Simulation summary

According to HSE06, zinc replacing gallium (Zn(Ga)) in amorphous GaO (atomic ratio Ga:O = 40:60) (average over sites) (remark: this method missed its lab check; a learned potential made the glass; only 3 of 6 sites gave a value) has an unrelaxed charge transition level from E_VBM, -1 → 0 in the -1 geometry of 0.07 eV and an EC − Et, vertical transition -1 → 0 of 3.72 eV.

At the MS-B86bl level, cubic LiTiRhPb in F-43m (+0.5% [001] uniaxial strain) shows an E(ε) − E(0) of 0.111 meV per atom and a uniaxial stress (tension positive) of 0.578 GPa.

At the r2SCAN level, hexagonal Zr6PdP2 in P-62m shows an enthalpy of formation of -0.9 eV per atom.

At the r2SCAN level, YMg4Al2 in Cmmm shows an elastic constant C11 of 73.7 GPa, an elastic constant C12 of 33.6 GPa, an elastic constant C13 of 44.0 GPa, an elastic constant C22 of 90.5 GPa, an elastic constant C23 of 36.7 GPa and an elastic constant C33 of 70.7 GPa.

According to r2SCAN+U shifted to the HSE06 gap, Rb2LiUBr6 in Fm-3m has a refractive index in the long-wavelength limit of 1.79, a high-frequency dielectric constant of 3.19, an optical constant n at 589 nm of 1.84, an Abbe number of 13, a direct absorption edge (α = 1 μm⁻¹) of 2.91 eV and a theoretical blueshift of the absorption onset from the bandgap of 0.09 eV.

At the PBEsol level, tetragonal Mn2PbAl in P4/mmm shows a volume per atom of 16 Å³ per atom.

According to r2SCAN, rhombohedral Tb4HfAl15 in R-3m (remark: 4f levels left out) has a theoretical electronic band gap of 0.0 eV.

According to PBEsol, cubic Ca4MgCo in F-43m has a compression modulus of 29 GPa.

At the r2SCAN level, trigonal Fe2RhO in P3m1 shows a plasma energy ħω_p of 3.33 eV, a √⟨v_F²⟩ of 2.71 ×10⁵ m/s, a ρ0 × λ of 15.2 ×10⁻¹⁶ Ω m², a lowest plasma frequency ωp of 0.44 eV, a largest intraband plasma frequency of 4.07 eV and a ρ × λ (best axis) of 10.3 ×10⁻¹⁶ Ω m².

According to the study of doping limits (r2SCAN, against HSE06's band edges), BaHgO2 in R-3m has an E_CBM − E_pin for n-type doping of 0.46 eV.

At the GFN1-xTB (tight binding) level, In6NP4As in R3 shows a frequency of the lowest Γ-point optical mode (negative values denote imaginary frequencies) of 41.70 cm-1.

According to r2SCAN+rVV10, C17H18OS2 in Iba2 has a mean atoms-in-molecules (AIM) charge on C of 0.01 e, a mean atoms-in-molecules (AIM) charge on H of 0.05 e, a mean atoms-in-molecules (AIM) charge on O of -1.21 e and a mean atoms-in-molecules (AIM) charge on S of 0.03 e.